Simulation summary

Task: estimate the DFT (LDA) result for TiMo<sub>3</sub>S<sub>4</sub>Te<sub>4</sub> in P3m1 (ε = +1% along [11-20], all other strain components zero).
Answer: near-Fermi-level density of states (DOS, window half-width ≈ 0.4 eV) 0.321 states/eV per atom

Task: estimate the r2SCAN+rVV10 result for Rb2PbThSe4 in P2/m.
Answer: compression modulus 36 GPa

Task: estimate the DFT-r2SCAN result for CsRbSiO<sub>3</sub> in C2/m.
Answer: effective electron mass in the b direction 0.40 m0, electron m* at 10° relative to [10−1] 0.42 m0 and electron m* at 14° relative to [101] 0.43 m0

Q: What does r2SCAN and r2SCAN+rVV10 give for defect chalcopyrite MgGa<sub>2</sub>Se<sub>4</sub>?
A: The static dielectric constant κ is 8.7.